DFT results

HSE06+SOC run on K3Ta(O2)4 (potassium tetraperoxotantalate) (I-42m), hole carriers (remark: The holes are so heavy that they may hop rather than move in bands, which the calculation assumes) finished: 900 K Seebeck coefficient when doped to 1e+18 carriers per cubic centimeter = 829 μV K⁻¹, 900 K Seebeck coefficient when doped to 1e+19 carriers per cubic centimeter = 630 μV K⁻¹, 900 K Seebeck coefficient when doped to 1e+20 carriers per cubic centimeter = 432 μV K⁻¹, 900 K Seebeck coefficient when doped to 1e+21 carriers per cubic centimeter = 233 μV K⁻¹
PET-OMAD-S (machine-learned potential) run on Ir4Bi4TeSe3 (R3) finished: lowest optical phonon frequency at Γ (imaginary shown as negative) = 72.15 cm⁻¹
r2SCAN+U run on LaV(PO4)2 (C2) finished: mean atomic volume = 12.6 Å3/atom
r2SCAN run on LaMgRh2Ga2 (P-3m1) finished: absolute value of the nuclear quadrupole coupling constant of gallium = 14.3 MHz, frequency of the uppermost Ga NQR line = 7.13 MHz
HSE06 run on Cs6Ge2O7 (P21/c) finished: calculated band gap = 4.65 eV
MACE-MPA-0 (machine-learned potential) run on IrBiTe (Pmn2_1) finished: shear modulus (VRH average) = 47.35 GPa, polycrystalline Young's modulus (Hill) = 123.9 GPa, ν_VRH = 0.308, vL (polycrystal) = 3.839 km/s, shear sound speed (polycrystalline) = 2.020 km/s, θD from the mean sound velocity = 229.3 K
r2SCAN run on Gd3GaN (Pm-3m) finished: interband ε2 at 0.5 eV = 2.7, interband ε2 at 0.75 eV = 10, interband ε2 at 1 eV = 14, interband ε2 at 1.25 eV = 17, interband ε2 at 1.5 eV = 18, interband ε2 at 2 eV = 22
r2SCAN+D3(BJ) run on InAlS2Se (Cmc2_1), under biaxial strain of -1.5% in the (010) plane finished: calculated band gap = 2.31 eV
r2SCAN+U+rVV10 run on NiV2F12 (P-1) finished: shear modulus = 20.1 GPa, tensile modulus = 48.4 GPa, Poisson's ratio ν = 0.20, density ρ = 3.63 g/cm^3, modulus of hydrostatic compression = 25.9 GPa, universal anisotropy factor AU = 0.54
r2SCAN+rVV10 run on SrAuCrTe3 (P21/m) (remark: may be too low, without LO-TO splitting) finished: phonon cut-off frequency ν_max = 218 cm⁻¹
r2SCAN+rVV10 with HSE06 band edges run on cubic LuRh2(110) deposited on cubic La2Hf2O7(110) (remark: this method failed a lab check: a barrier's change between two metals on one substrate) finished: Schottky barrier to the conduction band = 2.17 eV, Schottky barrier to the valence band = 3.74 eV
r2SCAN with HSE06 band edges run on t-zirconia, Zr-site Fe (remark: further charges may be stable) finished: full width at half maximum of the emission band at 300 K for hole capture at charge -2 = 0.60 eV
r2SCAN+rVV10 run on cubic CaF2(110)/orthorhombic InGaN2(100) [wurtzite (11-20)] interface finished: ideal work of separation (W_sep) = 0.86 J/m^2, shortest interatomic distance across the interface = 1.93 angstrom, interface dipole barrier = -2.51 eV
r2SCAN run on non-crystalline SrTiO (atomic ratio Sr:Ti:O = 20:20:60), C interstitial, site-mean value, EF = 0 eV relative to the VBM, graphite as the carbon reservoir (remark: the same calculation in HSE06 failed its lab check; a learned potential made the glass) finished: formation energy of the +4 charge state = -5.75 eV, formation energy of the +3 charge state = -3.19 eV, formation energy of the +2 charge state = -1.90 eV, formation energy of the +1 charge state = 1.03 eV, formation energy of the 0 charge state = 3.59 eV, formation energy of the -1 charge state = 6.52 eV
r2SCAN+rVV10 run on TlYHgS3 (Cmcm) finished: in-plane me* = 0.38 mₑ, electron effective mass mn* (density of states) = 2.4 mₑ, NC (300 K) = 9.6e+19 per cm³, energy separation between the two lowest conduction bands = 0.00 eV, effective mass of holes = 1.3 mₑ, in-plane hole effective mass m*h,∥ = 1.4 mₑ
LDA run on HfSn2SiO8 (Cmm2) finished: effective mass of electrons = 0.32 mₑ